Calculations on AuInGa (R-3m) with r2SCAN yield an energy width of the hyperbolic regime of 0.00 eV, a C* value in CIELAB colour space of 9, a CIELAB lightness of 87, an a* (+ red, − green) of -3, a b* value of -8 and a smallest principal plasma frequency ħω_p of 7.29 eV.
With r2SCAN+rVV10, we obtain for Li3YIn4 (R-3m) an energy width of the hyperbolic regime of 0.00 eV, a C* value in CIELAB colour space of 5, a CIELAB lightness of 86, an a* (+ red, − green) of -2, a b* value of 4 and a smallest principal plasma frequency ħω_p of 4.51 eV.
With r2SCAN, we obtain for CaLaFeVO₆ (Pc, No. 7) an energy width of the hyperbolic regime of 0.00 eV, a C* value in CIELAB colour space of 5, a CIELAB lightness of 51, an a* (+ red, − green) of -3, a b* value of -5 and a planar-surface α_s of 80 %.
Calculations on TbFeB (P4/nmm) with r2SCAN yield an energy width of the hyperbolic regime of 0.00 eV, a C* value in CIELAB colour space of 6, a CIELAB lightness of 73, an a* (+ red, − green) of 5, a b* value of 3 and a smallest principal plasma frequency ħω_p of 3.00 eV.
With r2SCAN, we obtain for Hf₂Se (P6₃/mmc, No. 194) an energy width of the hyperbolic regime of 0.00 eV, a C* value in CIELAB colour space of 2, a CIELAB lightness of 73.5, an a* (+ red, − green) of -1, a b* value of 1 and a smallest principal plasma frequency ħω_p of 1.53 eV.
Calculations on Tm₂Ta₃Si₄ (P2₁/c, No. 14) with r2SCAN yield an energy width of the hyperbolic regime of 0.00 eV, a C* value in CIELAB colour space of 3, a CIELAB lightness of 74.2, an a* (+ red, − green) of 1, a b* value of 2 and a smallest principal plasma frequency ħω_p of 2.41 eV.
With r2SCAN, we obtain for MnRhAs (P6̄2m, No. 189) an energy width of the hyperbolic regime of 0.00 eV, a C* value in CIELAB colour space of 1, a CIELAB lightness of 75, an a* (+ red, − green) of 1, a b* value of 0.0 and a smallest principal plasma frequency ħω_p of 2.32 eV.
With r2SCAN, we obtain for Cu21OTe16 (Pm) an energy width of the hyperbolic regime of 0.00 eV, a C* value in CIELAB colour space of 8, a CIELAB lightness of 57, an a* (+ red, − green) of 1, a b* value of -8 and a smallest principal plasma frequency ħω_p of 1.31 eV.
Calculations on Mn₃Co₄Si (I4/mmm, No. 139) with r2SCAN yield an energy width of the hyperbolic regime of 0.00 eV, a C* value in CIELAB colour space of 8, a CIELAB lightness of 75, an a* (+ red, − green) of -5, a b* value of -6 and a smallest principal plasma frequency ħω_p of 2.86 eV.
Calculations on PaRhAl₅ (P4/mmm, No. 123) with r2SCAN yield an energy width of the hyperbolic regime of 0.00 eV, a C* value in CIELAB colour space of 2, a CIELAB lightness of 79.1, an a* (+ red, − green) of 0.00, a b* value of 2 and a smallest principal plasma frequency ħω_p of 2.28 eV.